Simulation summary

Q: What does LAK give for high-temperature tetragonal NbPO$_{5}$?
A: The cell volume V (14 atoms) is 171.7 Å³.

Q: What does DFT-PBE give for SiTa (space group I$\bar{4}$m2, tetragonal)?
A: The volume of the conventional unit cell (Z = 2) is 67.29 Å³ and the volume per atom is 16.82 Å³.

Q: What does DFT (r2SCAN) give for VTi$_{3}$CN (space group Imm2, orthorhombic)?
A: The unit-cell volume is 149.6 Å³ and the number of formula units Z is 2.

Q: What does DFT (r2SCAN) give for YFe3 (space group R-3m)?
A: The unit cell volume (hexagonal axes) is 567.7 Å³, the number of formula units Z is 9 and the volume per atom is 15.77 Å³.

Q: What does DFT (r2SCAN) give for AgCu3Al8 (space group C222)?
A: The volume of the conventional unit cell is 363.2 Å³ and the number of formula units Z is 2.

Q: What does vdW-DF3-opt1 give for VMgGe (space group P4/nmm, tetragonal)?
A: The cell volume is 97.67 Å³ and the number of atoms in the cell is 6.

Task: estimate the DFT (r2SCAN) result for IrLiRb$_{2}$Cl$_{6}$ (space group I4/m, tetragonal) (remark: doubtful).
Answer: unit cell volume 486.9 Å³, number of atoms in the cell 20 and volume per atom 24.34 Å³

Q: What does DFT-PBEsol give for PdGe (space group Pm$\bar{3}$m, cubic)?
A: The volume of the unit cell is 30.36 Å³ and the number of formula units Z is 1.

Task: estimate the DFT (r2SCAN) result for Na$_{4}$OI$_{2}$ (space group I4/mmm, tetragonal).
Answer: unit cell volume (14 atoms) 343.4 Å³

Q: What does DFT (r2SCAN) give for HfNiPb (space group F-43m)?
A: The unit cell volume (Z = 4) is 232.9 Å³ and the volume per atom is 19.41 Å³.

Task: estimate the DFT (r2SCAN) result for Pt$_{8}$Tm (space group I4/mmm, tetragonal).
Answer: volume of the conventional unit cell (18 atoms) 286.6 Å³

Task: estimate the r2SCAN+rVV10 result for In$_{4}$Cd$_{4}$Pd$_{4}$IrLi$_{3}$ (space group Fm$\bar{3}$m, cubic).
Answer: cell volume 2162 Å³, number of formula units Z 8 and volume per atom 16.89 Å³